Computed values

[r²SCAN] Sr3B2S6 (C2/m): unit-cell volume (22 atoms) = 527.1 Å³, volume per atom = 23.96 Å³
[revTPSS] Cd2Hg3Te5 (I-4m2): volume of the conventional unit cell = 709.5 Å³, number of atoms in the cell = 20, volume per atom = 35.48 Å³
[r²SCAN+U] potassium manganese fluoride (K6MnF12) (R-3): cell volume V (hexagonal axes) = 1049 Å³, number of formula units Z = 3, volume per atom = 18.41 Å³
[r²SCAN+SOC] Nb3RuCN2 (Imm2): unit-cell volume (Z = 2) = 164.4 Å³, volume per atom = 11.74 Å³
[PET-OMAD-S (machine-learned potential)] intermetallic CuAl3 (I4/mmm): volume of the unit cell = 118.1 Å³, number of formula units Z = 2, volume per atom = 14.76 Å³
[r²SCAN+D3(BJ)] Sc2H2IBr3 (P3m1): volume of the unit cell = 163.2 Å³, number of formula units Z = 1, volume per atom = 20.40 Å³
[AM05] calcium magnesium selenide (CaMgSe2) (R3m): unit cell volume (hexagonal axes, 12 atoms) = 279.8 Å³
[HSE] KLuNb2O7 (I-4m2): unit cell volume = 296.1 Å³, number of formula units Z = 2, volume per atom = 13.46 Å³
[r²SCAN] indium tungsten oxide (In2WO3) (P21/c): cell volume V = 826.6 Å³, number of formula units Z = 8
[GGA-PBEsol] scandium niobium silicide (Sc2NbSi2) (P4/mbm): unit cell volume (Z = 2) = 174.1 Å³
[r²SCAN+D3(BJ)-ATM] elpasolite K2LiAlH6: volume of the conventional unit cell = 459.5 Å³, number of formula units Z = 4
[r²SCAN] HfZr2Ir2CuAl3 (Amm2): cell volume V = 305.1 Å³, number of atoms in the cell = 18
[MACE-MPA-0 (machine-learned potential)] intermetallic MgScRhPt (P4/nmm): cell volume V = 129.7 Å³, number of formula units Z = 2, volume per atom = 16.21 Å³
[HSE] cesium yttrium zinc selenide (CsYZnSe3) (Cmcm): unit cell volume = 740.9 Å³, number of atoms in the cell = 24
[r²SCAN+rVV10] PaNSe (P4/nmm): unit cell volume (Z = 2) = 105.1 Å³
[LDA] CoPt3 (Pm-3m): unit cell volume = 54.92 Å³, number of atoms in the cell = 4
[r²SCAN+rVV10] CuAl2Se3Br2 (P-3m1): cell volume (16 atoms) = 408.6 Å³
[GGA-PBEsol] Ga4SnSb2S (Fmm2): cell volume = 2561 Å³, number of formula units Z = 12
[r²SCAN] BaGaSbO (Pmn21): conventional cell volume (8 atoms) = 208.4 Å³, volume per atom = 26.05 Å³
[PET-OMAD-S (machine-learned potential)] ordered Sn0.5Si0.5O2 (Cmmm): unit-cell volume = 119.2 Å³, number of atoms in the cell = 12
[HSE] scandium palladium germanide (ScPd6Ge2) (P-62m): unit cell volume (Z = 1) = 138.7 Å³
[r²SCAN+SOC] titanium platinum silicide (Ti3Pt2Si) (P4/mmm): unit cell volume = 89.36 Å³, number of formula units Z = 1
[r²SCAN+rVV10] Cs2CeGdS4 (P-3m1): cell volume (Z = 1) = 242.4 Å³, volume per atom = 30.30 Å³
[MACE-MPA-0+D3(BJ) (machine-learned potential)] rock-salt lithium chloride: conventional cell volume (8 atoms) = 132.0 Å³